When CuBS2 in P2_1 (+1.5% uniaxial strain along [001], other dimensions held) is calculated with mBJ (remark: doubtful), the CBM effective mass is 1.74 m0. When Cs3Ca2PuO6 in C2/m is calculated with r²SCAN, the magnetic moment on the plutonium atom is 2.88 Bohr magnetons. We ran r²SCAN on LiBiB2O5 in C2/c and found that its average Li Bader charge is 0.92 e, its average Bi Bader charge is 2.00 e, its average B Bader charge is 2.41 e and its average O Bader charge is -1.55 e. We ran PBEsol on MnFeHfSi2 in I-4m2 and found that its formation energy is -0.65 eV/atom. We ran r2SCAN+rVV10 shifted to the HSE06 gap on PuCl3 in R-3 and found that its refractive index in the long-wavelength limit is 1.72, its electronic dielectric constant is 2.96, its refractive index at a wavelength of 589 nm is 1.75, its birefringence Δn at long wavelengths is 0.087, its optical anisotropy Δn (589 nm) is 0.103 and its V-number is 35. We ran PET-OMat-S (machine-learned potential) on LaYCo in Immm (+1.6% uniaxial strain along [100]) and found that its lowest optical phonon frequency at Γ (imaginary shown as negative) is 39.05 1/cm. We ran r²SCAN on CoNiSi4 in P4/mmm and found that its total magnetic moment per atom is 0.00 μ_B/atom. We ran r²SCAN on Li4ZrO4 in Cmcm and found that its K0 is 77 GPa. When Ti8NiHg3 in P4/mmm is calculated with HISS, the calculated bandgap is 0.00 eV. We ran r²SCAN on the (001) surface of CdGeP2 chalcopyrite (terminated by half a layer of P over CdGe) and found that its surface energy γ is 0.83 J/m2. When sodalite-type Li4Al3Si3O12Cl is calculated with r²SCAN, the K0 is 58 GPa. We ran SG4 on LuFClI in R3m (remark: doubtful: it includes the strain energy of another functional's geometry) and found that its formation energy is -2.47 eV/atom. When Ag2CdGeTeSe3 in Cm is calculated with HSE06, the calculated bandgap is 0.69 eV. When Mn8Ir in I4/mmm is calculated with r²SCAN, the shear elastic modulus is 59 GPa and the Young's modulus is 146 GPa. We ran vdW-DF-C09 on LiVRhTl in F-43m and found that its lowest optical phonon frequency at Γ (imaginary shown as negative) is 172.4 1/cm. We ran r²SCAN on Y4NiRh in C2/c and found that its CIE 1976 lightness is 75, its a* is 1, its CIELAB b* (+ yellow, − blue) is 2 and its colour coordinate C* (CIELAB) is 2.